Computed values

We ran r2SCAN+rVV10 on Li2Ba3I8 in C2/m and found that its E$_{hull}$ is 98 meV per atom, its cohesive energy E$_{c}$ is 3.43 eV atom⁻¹, its density ρ is 4.06 g/cc and its formation enthalpy with spin-orbit coupling is -1.757 eV atom⁻¹.